Simulation summary

Crystal & Symmetry & Method & Remark & Result \\
\hline
rhombohedral Au2AgZn & R-3m, rhombohedral & SevenNet-l3i5 (machine-learned potential) & - & cell volume (hexagonal axes) 209.8 Å³; number of atoms in the cell 12 \\
Mg2HfTe4 & Cmmm & r²SCAN+rVV10 & - & cell volume (Z = 2) 406.4 Å³; volume per atom 29.03 Å³ \\
tetragonal Mn3Au4In & I4/mmm, tetragonal & DFT-PBEsol & not the ground state & cell volume 264.6 Å³; number of formula units Z 2; volume per atom 16.54 Å³ \\
ZnAs2 & I4122 & DFT-r2SCAN & - & cell volume 257.5 Å³; number of atoms in the cell 12 \\
fcc Fe & - & MS2 & doubtful: the cell isn't fully relaxed & cell volume (4 atoms) 43.93 Å³ \\
tetragonal La2FeIn8 & P4/mmm, tetragonal & DFT-r2SCAN & - & cell volume (Z = 1) 279.2 Å³ \\
trigonal SrMgAu2Ga2 & P-3m1, trigonal & DFT-r2SCAN & - & cell volume (6 atoms) 128.6 Å³ \\
Li2CeN2 & P-3m1 & DFT-r2SCAN & - & cell volume 59.95 Å³; number of formula units Z 1 \\
hexagonal TaTiS2Te2 & P-6m2, hexagonal & PBE+D3(BJ) & - & cell volume (6 atoms) 128.5 Å³ \\
CH7P7O4 & Pc & r²SCAN+D3(BJ)-ATM & - & cell volume (Z = 2) 551.1 Å³ \\
rhombohedral GeS & R-3m, rhombohedral & r²SCAN+rVV10 & - & cell volume (hexagonal axes, Z = 6) 255.7 Å³ \\
hexagonal HfClI3 & P6_3mc, hexagonal & rev-vdW-DF2 & doubtful: two programs disagree under rev-vdW-DF2 & cell volume (10 atoms) 450.3 Å³; volume per atom 45.03 Å³ \\
orthorhombic CuAlSnSe4 & Imma, orthorhombic & DFT-r2SCAN & - & cell volume (Z = 4) 624.8 Å³ \\
monoclinic Na4InVO6 & Cm, monoclinic & DFT-PBEsol & - & cell volume (Z = 2) 356.8 Å³ \\
RbGaBrCl2 & P1 & DFT-PBEsol & - & cell volume (Z = 2) 334.1 Å³ \\
TiNb2O6 & P321 & DFT-r2SCAN & - & cell volume 303.2 Å³; number of formula units Z 3 \\